compound, symmetry, case, theory, remark, result
GeTa2O6, Cc, at 300 K, r2SCAN, -, lattice contribution to the thermal conductivity along a within one grain of size 100 nm 2.4 W m⁻¹ K⁻¹; lattice thermal conductivity along the b axis within a single 100 nm grain 3.4 W m⁻¹ K⁻¹; lattice thermal conductivity κL of an individual 100 nm crystallite along the c axis 4.6 W m⁻¹ K⁻¹
AgK2Sb, Cmcm, -, r²SCAN+rVV10 and r²SCAN, -, average energy of the polar longitudinal-optic modes 15 meV
Ru(0001) [P63/mmc] contact on MoSe2(0001) [P63/mmc], -, -, r²SCAN+rVV10 with HSE06 band edges, this method failed a lab check: a barrier's change between two metals on one substrate, electron Schottky barrier 0.63 eV; hole Schottky barrier 0.77 eV
AlZn2AgTe4, I-42m, "Zn-on-Ag antisite defect (ZnAg), in the growth that favours it most", r²SCAN+rVV10 with HSE06 band edges, further charges may be stable, energy of formation for net charge +1 with the electron chemical potential at the VBM -0.52 eV; energy of formation for net charge -1 with the electron chemical potential at the VBM 3.50 eV
Tl2CuSbS4, I-42m, -, PET-OMAD-S (machine-learned potential), -, softest optical mode frequency at q = 0 (negative if unstable) 10.79 1/cm
C14H6Dy2K2O18, P-1, -, r²SCAN+rVV10, 4f levels left out, distance to the convex hull 98 meV/atom; theoretical density 3.01 g/cm³
Ga3RbBr8, C2/m, -, r²SCAN+rVV10, -, average net Bader charge per Rb atom 0.88 e; average net Bader charge per Ga atom 1.18 e; average net Bader charge per Br atom -0.55 e
Ta2Pd, P4/nmm, +1.5% shear strain between [001] and [100], r2SCAN, -, DOS within ~0.2 eV of EF 0.783 states/eV per atom; strain energy per atom 1.045 meV/atom; shear stress component 1.341 GPa